With r2SCAN, we obtain for ZnTe (P63mc) a conventional cell volume (8 atoms) of 228.4 Å³ and a volume per atom of 28.55 Å³.
With r2SCAN+rVV10, we obtain for C12H10Cl2N6S2Zn (C2/c) a unit cell volume (Z = 4) of 1503 Å³.
Calculations on HfSi3O8 (Fmm2) with PBEsol yield a unit cell volume of 981.0 Å³ and a number of atoms in the cell of 48.
With PET-OMat-S (machine-learned potential), we obtain for diamond cubic Si (Fd-3m) a unit cell volume of 163.4 Å³ and a number of atoms in the cell of 8.
Calculations on ZrCrGe (I4/mmm) with r2SCAN (remark: doubtful: the cells may be in different spin or electronic states, so their differences needn't come from the stated change) yield a unit cell volume (12 atoms) of 195.2 Å³ and a volume per atom of 16.27 Å³.
With r2SCAN, we obtain for Sr5Cr3Ru3O17 (Cm) a cell volume of 695.0 Å³ and a number of formula units Z of 2.
Calculations on Sc4GeSe3 (I4/mmm) with r2SCAN yield a unit cell volume (16 atoms) of 328.8 Å³.
Calculations on Ag2PbSSe2 (Cmc21) with r2SCAN yield a unit cell volume of 664.3 Å³ and a number of atoms in the cell of 24.
Calculations on CaCo2Si2 (I4/mmm) with r2SCAN yield a cell volume (Z = 2) of 147.7 Å³.
With vdW-DF3-opt1, we obtain for Y3CuZn2 (P4/mmm) a unit cell volume (6 atoms) of 126.6 Å³.
With TPSS, we obtain for NiAs-type NiBi a unit cell volume of 76.99 Å³ and a number of formula units Z of 2.
Calculations on BaZrWN4 (P21/m) with r2SCAN yield a conventional cell volume (14 atoms) of 238.9 Å³ and a volume per atom of 17.06 Å³.
With PET-OMat-S (machine-learned potential), we obtain for cubic HgTe (F-43m) a unit cell volume of 296.6 Å³ and a number of atoms in the cell of 8.
Calculations on Na2AuBi (Cmcm) with r2SCAN+rVV10 yield a cell volume V (Z = 4) of 416.2 Å³.
With r2SCAN, we obtain for TiW5 (Cmmm) a unit cell volume of 190.0 Å³, a number of atoms in the cell of 12 and a volume per atom of 15.83 Å³.
With HSEsol, we obtain for TaPt3 (P21/m) a cell volume V of 242.6 Å³ and a number of formula units Z of 4.
With PBE+U, we obtain for SrLuNi4O7 (Cmc21) a volume of the conventional unit cell of 683.3 Å³, a number of formula units Z of 4 and a volume per atom of 13.14 Å³.
With RPBE, we obtain for BiGeSbTe4 (I-4m2) a volume of the unit cell of 485.2 Å³, a number of formula units Z of 2 and a volume per atom of 34.66 Å³.
Calculations on RbKCoH5 (Imma) with r2SCAN yield a volume of the unit cell (Z = 4) of 484.8 Å³ and a volume per atom of 15.15 Å³.
Calculations on Tl2PdHgF6 (C2/m) with r2SCAN+SOC yield a conventional cell volume of 349.4 Å³ and a number of atoms in the cell of 20.
With HSE06, we obtain for BaLaRuO4 (I4mm) a unit cell volume (Z = 2) of 202.0 Å³.
Calculations on SnReF8 (P4/mmm) with HSE06 yield a unit cell volume of 134.5 Å³ and a number of formula units Z of 1.
With r2SCAN, we obtain for BaHfP2 (C2/m) a unit cell volume (8 atoms) of 196.7 Å³.
With r2SCAN, we obtain for Ta4WMoRu2 (Amm2) a unit cell volume of 259.0 Å³, a number of atoms in the cell of 16 and a volume per atom of 16.18 Å³.
Calculations on K2CaPaS4 (P2/m) with r2SCAN+rVV10 yield a unit cell volume of 212.5 Å³ and a number of formula units Z of 1.
Calculations on MgSc2Ag (Fm-3m) with r2SCAN yield a unit cell volume of 340.8 Å³, a number of atoms in the cell of 16 and a volume per atom of 21.30 Å³.
Calculations on MgHgZnSe3 (P3m1) with r2SCANh yield a unit cell volume (Z = 1) of 155.9 Å³.
Calculations on Nb2VCr21 (C2/m) with HSE06 yield a unit cell volume (Z = 2) of 563.2 Å³.
With r2SCAN, we obtain for InAl4N2Sb3 (R3m) a unit cell volume (hexagonal axes) of 662.6 Å³ and a number of atoms in the cell of 30.
With r2SCAN, we obtain for calcite-type ScBO3 (R-3c) a cell volume (hexagonal axes, Z = 6) of 300.6 Å³.
With r2SCAN+rVV10, we obtain for NiAu2Zn (P4mm) a volume of the unit cell of 58.08 Å³ and a number of formula units Z of 1.
With PBEsol, we obtain for Ti2CGe MAX phase a unit-cell volume of 104.2 Å³ and a number of atoms in the cell of 8.